Simulation summary

orthorhombic Sc5Zr5As6 [Amm2] | r2SCAN meta-GGA | K_0: 114 GPa
tetragonal NiSc2N2 [I4/mmm] | r2SCAN meta-GGA | K_0: 188 GPa
CaMgSnO4 [Imma] | r2SCAN meta-GGA | K_0: 130 GPa
Pd5HgSe [P4/mmm] | r2SCAN meta-GGA | K_0: 146 GPa
monoclinic Y6P3TeS2 [C2/m] | r2SCAN meta-GGA | K_0: 85 GPa
cubic Eu3InO [Pm-3m] | r2SCAN meta-GGA | K_0: 50 GPa
NiRh9Ir2 [P4/mmm] | r2SCAN meta-GGA | K_0: 287 GPa
tetragonal Ba2AgZn4Ge3 [P-4m2] | r2SCAN meta-GGA | K_0: 59 GPa
orthorhombic Li3CuO2F2 [Cmmm] | r2SCAN+U+rVV10 | K_0: 92 GPa
cubic NiCo4S8 [F-43m] | r2SCAN meta-GGA | K_0: 75 GPa
tetragonal Mg2PdPt [I4/mmm] | r2SCAN meta-GGA | K_0: 121 GPa
monoclinic C6H5O4N3 [P2_1/c] | r2SCAN+rVV10 | K_0: 17 GPa